Au₃Ga₆Y₂ (P6̄2m); r²SCAN; colour CIELAB (L*) 77; colour CIELAB (a*) 2; colour CIELAB (b*) -7; colour CIELAB (C*) 7
CuInSSe (R3m); r²SCAN; states at the Fermi level 0.16 per eV per atom